Q: What does r2SCAN+rVV10 give for CrRuO5 in P-1?
A: The net magnetic moment is 0.00 μB per atom.